{"compound": "Ni4InCo", "space_group": "Pm", "method": "DFT (PBEsol)", "unit cell volume [Å³]": 71.48, "number of atoms in the cell": 6}
{"compound": "AlGa2InSb4", "space_group": "Cm", "method": "PET-OMAD-S (machine-learned potential)", "unit cell volume [Å³]": 481.9, "number of formula units Z": 2}
{"compound": "ZrSe3O9", "space_group": "Cc", "method": "r2SCAN meta-GGA", "unit cell volume (52 atoms) [Å³]": 825.8, "volume per atom [Å³]": 15.88}
{"compound": "RuTa2", "space_group": "I4/mmm", "method": "rMS-RPBEl", "unit cell volume (Z = 2) [Å³]": 98.28}
{"compound": "fluorite CdF2", "space_group": "Fm-3m", "method": "LAK", "unit cell volume [Å³]": 160.7, "number of formula units Z": 4}
{"compound": "Mo3WZr2N6", "space_group": "P3m1", "method": "r2SCAN meta-GGA", "unit cell volume (12 atoms) [Å³]": 128.6, "volume per atom [Å³]": 10.72}
{"compound": "Ni3AgCu2Al2", "space_group": "Pmmm", "method": "r2SCAN meta-GGA", "unit cell volume [Å³]": 97.18, "number of atoms in the cell": 8, "volume per atom [Å³]": 12.15}
{"compound": "Na2Mg2Si2O7", "space_group": "P-31m", "method": "r2SCAN meta-GGA", "unit cell volume (Z = 1) [Å³]": 138.8, "volume per atom [Å³]": 10.68}
{"compound": "IrRu2TiO8", "space_group": "P2/m", "method": "SevenNet-0 (machine-learned potential)", "unit cell volume (12 atoms) [Å³]": 130.2, "volume per atom [Å³]": 10.85}
{"compound": "Sn3Sr2BaO9", "space_group": "P-3m1", "method": "rigid-ion Morse (force field)", "unit cell volume [Å³]": 204.9, "number of formula units Z": 1}
{"compound": "SnAl2Fe3", "space_group": "P-3m1", "method": "HSE06 hybrid DFT", "unit cell volume [Å³]": 87.15, "number of formula units Z": 1}
{"compound": "Zr4NS", "space_group": "I41md", "method": "r2SCAN meta-GGA", "unit cell volume (Z = 4) [Å³]": 446.2}
{"compound": "Fe4BaRbAs4", "space_group": "P4/mmm", "method": "r2SCAN meta-GGA", "unit cell volume [Å³]": 222.0, "number of formula units Z": 1}
{"compound": "Be8Ni2LiB", "space_group": "R3m", "method": "r2SCAN meta-GGA", "unit cell volume (hexagonal axes) [Å³]": 290.2, "number of formula units Z": 3}
{"compound": "AuRhTe2", "space_group": "R-3m", "method": "MS1", "unit cell volume (hexagonal axes, 12 atoms) [Å³]": 319.7}
{"compound": "Ga2AgCuV4", "space_group": "Pm", "method": "HSE06 hybrid DFT", "unit cell volume [Å³]": 111.6, "number of formula units Z": 1}
{"compound": "ZrSrBaS4", "space_group": "P2_1/m", "method": "MACE-MPA-0 (machine-learned potential)", "unit cell volume [Å³]": 425.1, "number of formula units Z": 2, "volume per atom [Å³]": 30.36}
{"compound": "MoCrN2", "space_group": "Pnnm", "method": "DFT-LDA", "remark": "doubtful: the cells may differ in a second way, such as a distortion that only some of them made, so their differences needn't come from the stated change", "unit cell volume [Å³]": 70.13, "number of atoms in the cell": 8}
{"compound": "Zr3Rh2Cu", "space_group": "P4/mmm", "method": "r2SCAN meta-GGA", "unit cell volume [Å³]": 105.1, "number of formula units Z": 1}
{"compound": "Cr2NbTa3", "space_group": "P4/mmm", "method": "DFT (PBEsol)", "unit cell volume [Å³]": 92.66, "number of formula units Z": 1}
{"compound": "Nb3In6Si", "space_group": "Cm", "method": "r2SCAN meta-GGA", "unit cell volume (Z = 12) [Å³]": 2704}
{"compound": "SrMg2PtGa", "space_group": "I4mm", "method": "r2SCAN meta-GGA", "unit cell volume [Å³]": 229.6, "number of atoms in the cell": 10}
{"compound": "ThHf2N4", "space_group": "Pnma", "method": "r²SCAN+rVV10", "unit cell volume [Å³]": 367.1, "number of formula units Z": 4, "volume per atom [Å³]": 13.11}
{"compound": "Zn3AuPt2", "space_group": "P4/mmm", "method": "PET-OMAD-S (machine-learned potential)", "unit cell volume [Å³]": 86.31, "number of atoms in the cell": 6, "volume per atom [Å³]": 14.38}